We ran r2SCAN meta-GGA on Sc4Co2Pt (R-3m) and found that its DOS at EF is 0.57 per eV per atom.
When Bi2In2Ba (P63/mmc) is calculated with r2SCAN+rVV10, the DOS at EF is 0.008 per eV per atom.
When ZrSc3As4 (Cmmm) is calculated with r2SCAN meta-GGA, the DOS at EF is 0.23 per eV per atom.
When ZrPaLiS4 (Imma) is calculated with r2SCAN meta-GGA, the DOS at EF is 0.46 per eV per atom.
When TaWMo2 (P4/mmm) is calculated with r2SCAN meta-GGA, the DOS at EF is 0.43 per eV per atom.
We ran r2SCAN meta-GGA on AgPd2As (Cmcm) and found that its DOS at EF is 0.33 per eV per atom.
We ran r2SCAN meta-GGA on Pt8YP2 (C2/m) and found that its DOS at EF is 0.40 per eV per atom.
When TiIr4Zn2Ga (P4/mmm) is calculated with r2SCAN meta-GGA, the DOS at EF is 0.18 per eV per atom.
We ran r2SCAN meta-GGA on InZnNi4Hf2 (P-3m1) and found that its DOS at EF is 0.69 per eV per atom.
We ran r2SCAN meta-GGA on Sc2Ir3Si4 (Cmce) and found that its DOS at EF is 0.38 per eV per atom.
We ran r2SCAN meta-GGA on PdIrScY (F-43m) and found that its DOS at EF is 0.46 per eV per atom.
We ran r2SCAN meta-GGA on Zn2PdCa (Cmcm) and found that its DOS at EF is 0.47 per eV per atom.
When ZnNi5 (C2/m) is calculated with r2SCAN meta-GGA, the DOS at EF is 0.95 per eV per atom.
When Pd2Sc (Pnma) is calculated with r2SCAN meta-GGA, the DOS at EF is 0.41 per eV per atom.
We ran r2SCAN meta-GGA on ScFeC (C2/m) and found that its DOS at EF is 0.40 per eV per atom.
When Mo3Nb4Ti2 (P-3m1) is calculated with r2SCAN meta-GGA, the DOS at EF is 1.21 per eV per atom.
We ran r2SCAN meta-GGA on SrPtSnGe2 (I4mm) and found that its DOS at EF is 0.34 per eV per atom.
When Li3Cr2HfS6 (C2/m) is calculated with r2SCAN meta-GGA, the DOS at EF is 0.42 per eV per atom.
When La2AuSb (Cmcm) is calculated with r2SCAN+rVV10, the DOS at EF is 0.64 per eV per atom.
When Au2YTe3 (C2/m) is calculated with r2SCAN+rVV10, the DOS at EF is 0.40 per eV per atom.
When YH3 (Fm-3m) is calculated with r2SCAN meta-GGA, the DOS at EF is 0.068 per eV per atom.
When Ga2NiY (Cmmm) is calculated with r2SCAN meta-GGA, the DOS at EF is 0.45 per eV per atom.
We ran r2SCAN meta-GGA on TiTe (Pnma) and found that its DOS at EF is 0.54 per eV per atom.
We ran r2SCAN meta-GGA on Sn2InPt2RhY3 (Amm2) and found that its DOS at EF is 0.43 per eV per atom.
When Mn2TbSi2 (I4/mmm) is calculated with r2SCAN meta-GGA, the DOS at EF is 0.62 per eV per atom.
We ran r2SCAN meta-GGA on NbO-type WN and found that its DOS at EF is 0.26 per eV per atom.
We ran r2SCAN meta-GGA on Au2Mg13 (P-1) and found that its DOS at EF is 0.35 per eV per atom.
When SrAlF6 (Fm-3m) is calculated with r2SCAN meta-GGA, the DOS at EF is 1.35 per eV per atom.
We ran r2SCAN meta-GGA on Hf2Ti3Sb2 (C2/m) and found that its DOS at EF is 0.50 per eV per atom.
When Fe3V5O16 (P2) is calculated with r2SCAN+U, the DOS at EF is 0.011 per eV per atom.
We ran r2SCAN meta-GGA on InAu6Pt (Amm2) and found that its DOS at EF is 0.34 per eV per atom.
When Hf2ScCa3As6 (C2/m) is calculated with r2SCAN meta-GGA, the DOS at EF is 0.20 per eV per atom.